Simulation summary

crystal; symmetry; system; method; remark; result
Ca₂Ag₂Al; Immm; -; r²SCAN; -; "reflectance (450 nm) 68 %; reflectance (550 nm) 74 %; reflectance (633 nm) 74 %; reflectance (650 nm) 74 %"
barium diuranate; I4₁/amd; n-type carriers; r2SCAN+SOC; The electrons are so heavy that they may hop rather than move in bands, which the calculation assumes; "highest power factor over relaxation time (300 K) 7.8 ×10¹⁰ W/(m K² s); highest power factor over relaxation time (600 K) 8.1 ×10¹⁰ W/(m K² s); highest power factor over relaxation time (900 K) 6.8 ×10¹⁰ W/(m K² s)"